At the r2SCAN+rVV10 level, Mg2Sc2Te5 (Cm) shows an E_form of -1.23 eV/atom.